DFT results

Ca2Sm2Ni4Si3 (Cmcm) by DFT (PBE) -> unit cell volume 825.9 Å³, number of atoms in the cell 44
Sr4Te2BrCl3 (Cm, #8) by r2SCAN+D3(BJ) -> conventional cell volume 649.0 Å³, number of atoms in the cell 20
IrOF4 (I4/m, #87) by r2SCAN+D4 -> volume of the conventional unit cell 153.7 Å³, number of atoms in the cell 12, volume per atom 12.81 Å³
Ag7PbP3S12 (P21/c, #14) by revPBE (remark: it relaxed far from the starting structure) -> conventional cell volume (Z = 4) 2267 Å³
In5GaBr6 (C2/m, #12) by r2SCAN+rVV10 -> unit-cell volume 770.4 Å³, number of formula units Z 2
NiPt(CN)4 (Cmmm) by r2SCAN meta-GGA -> unit cell volume 343.8 Å³, number of atoms in the cell 20
In2O (Pn-3m, #224) by revPBE -> unit cell volume 141.3 Å³, number of formula units Z 2
Pb2HgSnTe4 (P2/m, #10) by r2SCAN meta-GGA -> volume of the unit cell 260.2 Å³, number of atoms in the cell 8, volume per atom 32.52 Å³
ScVSi (P-62m, #189) by r2SCAN meta-GGA -> conventional cell volume (Z = 3) 150.4 Å³, volume per atom 16.71 Å³
Sr2BiSbO6 (R-3) by SevenNet-0 (machine-learned potential) -> conventional cell volume (hexagonal axes, 30 atoms) 458.7 Å³
Si2CGe (R3m, #160) by PET-OMAD-S (machine-learned potential) -> unit cell volume (hexagonal axes, 24 atoms) 359.4 Å³
Sr2MgAg4Ga3 (P-4m2, #115) by PET-OMAD-S (machine-learned potential) -> unit cell volume 217.5 Å³, number of formula units Z 1